Computed values

Calculations on Fe3Os on amorphous SiO2 with r2SCAN (remark: a learned potential made the glass) yield an effective work function of 4.082 eV, a work function of the parted electrode of 4.225 eV and a unrelaxed work of separation of 1.238 J/m².
With r2SCAN, we obtain for LaY<sub>2</sub>TaO<sub>7</sub> [#63] an energy above hull of 0.0 meV/atom, a cohesive energy of 7.36 eV/atom, a density of 6.68 g/cm³ and a formation energy with spin-orbit coupling of -3.721 eV/atom.
With r2SCAN+DMFT at 600 K with a fixed double counting, we obtain for Ni<sub>11</sub>Ir [#164] (double counting: fixed, bands: r2scan, kelvin: 600) a magnetic ions' share of the states at the poorer edge of the gap by DMFT, taken as 0 if there is no gap or a wide band sets it of 0.00 %.
With LDA, we obtain for PtNi<sub>4</sub> [#139] (remark: without LO-TO splitting) a top optical phonon of 288 cm-1.
Experiment gives CuInS2 (chalcopyrite) a band gap of 1.5 eV (direct, rounded value). Calculations on CuAu-ordered CuInS<sub>2</sub> with PBEsol+U yield a calculated widest gap near the Fermi level of 0.320 eV and a calculated gap between filled and empty levels of 0.320 eV.
Calculations on Zr<sub>5</sub>Au<sub>4</sub>In [#123] with r2SCAN yield a mean Bader basin volume (Zr) of 15.6 Å³, a mean Bader basin volume (Au) of 24.3 Å³ and a mean Bader basin volume (In) of 25.3 Å³.
With HSE06, we obtain for ZnTe2V2O10 [P-1] a calculated widest gap near the Fermi level of 3.087 eV and a calculated gap between filled and empty levels of 3.087 eV.
With MACE-MPA-0 (machine-learned potential), we obtain for Sc2TiC3 [P-3m1] an energy of formation of -0.47 eV/atom.
With r2SCAN, we obtain for double hexagonal close-packed Ce [#194] a wavelength (dip in reflectance) of 660 nm and a reflectance (dip in reflectance) of 69 %.
With HSE06, we obtain for C<sub>As</sub> in CuGa<sub>2</sub>AsS<sub>2</sub> [#119] a transition level above valence band (0/-1) of 0.07 eV and a transition level below conduction band (0/-1) of 1.09 eV.
Calculations on Li<sub>2</sub>AgMnCl<sub>6</sub> [#1] with PBEsol+DMFT yield a largest lasting moment of a d shell in the paramagnet of 4.181 μB and a largest instantaneous moment of a d shell of 4.265 μB.
With r2SCAN, we obtain for YbRhB4 [Pbam] a resistivity times mean free path along worst axis of 35.5 ×10⁻¹⁶ Ω m².